First-principles data

GeAsSe in C2/m, No. 12, Ge vacancy (VGe) by r²SCAN+rVV10 with HSE06 band edges → zero-phonon line for hole capture in charge state -2 0.89 eV, lattice reorganization energy λ (h⁺ capture, initial q = -2) 0.18 eV, average phonon energy ⟨ħω⟩ for hole trapping at a defect of charge -2 12 meV, lower-bound Huang-Rhys factor for capture of a hole by the defect with charge -2 15.3, classical barrier for nonradiative hole capture in charge state -2 0.68 eV, luminescence peak if a centre of charge -2 captures a hole radiatively 0.71 eV